formula  symmetry  method  result
RuBe₃  P2₁/c, monoclinic  DFT (r2SCAN)  conventional cell volume (16 atoms) 143.7 Å³
MgAg3Al2  P63/mmc  DFT (r2SCAN)  conventional cell volume 206.0 Å³; number of atoms in the cell 12
NiAs-type vanadium phosphide  -  PBE+D3(BJ)-ATM  conventional cell volume 51.46 Å³; number of formula units Z 2
Al3N2P  I-4m2  PET-OMAD-S (machine-learned potential)  conventional cell volume 158.5 Å³; number of atoms in the cell 12
Rb₄ScCr₂F₁₂  I4₁md, tetragonal  hybrid DFT (HSE06)  conventional cell volume (76 atoms) 1249 Å³
Li₈Mn₃Cr(PO₄)₆  P1, triclinic  r²SCAN+U  conventional cell volume (42 atoms) 472.1 Å³
Co₄CuGa₅  P4/mmm, tetragonal  PET-OMat-S (machine-learned potential)  conventional cell volume (10 atoms) 123.4 Å³; volume per atom 12.34 Å³
AlMo₃N₅  P3̄1m, trigonal  DFT (r2SCAN)  conventional cell volume 549.2 Å³; number of atoms in the cell 54
KIrS₂  P3̄m1, trigonal  DFT-PBEsol  conventional cell volume 79.67 Å³; number of formula units Z 1
Li₂NiSn₃O₈  R3̄m, rhombohedral  r²SCAN+U  conventional cell volume (hexagonal axes) 496.9 Å³; number of atoms in the cell 42; volume per atom 11.83 Å³
ThAu₂Al₂  I4/mmm, tetragonal  DFT (r2SCAN)  conventional cell volume (Z = 2) 203.5 Å³
Zn₂SSe  P4̄m2, tetragonal  Stillinger-Weber (force field)  conventional cell volume 85.91 Å³; number of atoms in the cell 4
palladium monogermanide  Cmcm, orthorhombic  vdW-DF3-opt2  conventional cell volume (8 atoms) 135.3 Å³
Zn₄Te₂SSe  Amm2, orthorhombic  DFT (LDA)  conventional cell volume 371.8 Å³; number of formula units Z 2; volume per atom 23.24 Å³
W₂CoPd₄Cu  P4/mmm, tetragonal  EAM (force field)  conventional cell volume 117.4 Å³; number of formula units Z 1; volume per atom 14.68 Å³
SrCa₂Pd₂  P4/mbm, tetragonal  DFT-PBEsol  conventional cell volume (Z = 2) 256.9 Å³